Simulation summary

Task: estimate the a model fitted to full electron-phonon transport (PBEsol, on bands fitted to HSE06's, with spin-orbit coupling) result for half-Heusler ScAuSn.
Answer: peak directionally averaged thermoelectric power factor for holes, predicted by a model fit to full matrix elements 64 μW/(cm K²)

Q: What does HSE06 give for ZrTiC2 in P-3m1, #164?
A: The average volume per atom is 11.3 Å³/atom.

Task: estimate the r2SCAN result for Sc4MgCu3 in Pmmm, #47.
Answer: plasma frequency ωp 3.88 eV, rms Fermi velocity ⟨v_F²⟩^(1/2) 3.71 ×10⁵ m/s, electrical resistivity times electron MFP 13.2 ×10⁻¹⁶ Ω m², min. plasma freq. 3.55 eV, largest intraband plasma frequency 4.40 eV and ρ0λ along the best axis 10.8 ×10⁻¹⁶ Ω m²

Q: What does r²SCAN+rVV10 give for MnSnSe4 in P2/m, #10 (at 300 K) (remark: metallic, and in good metals electrons carry most of the heat; the lattice part leaves out scattering by electrons, so may be too high)?
A: The lattice heat conductivity is 8.7 W m⁻¹ K⁻¹, the lattice thermal conductivity κ_pure of isotopically pure material is 8.9 W m⁻¹ K⁻¹, the phonon thermal conductivity κph in grains of size 100 nm is 5.1 W m⁻¹ K⁻¹, the thermal diffusivity α (lattice only) is 5.3 mm²/s, the constant-volume volumetric heat capacity ρc_v is 1.64 MJ/(m³ K) and the mode-heat-capacity-weighted average anharmonic linewidth as a percentage of frequency is 1.1.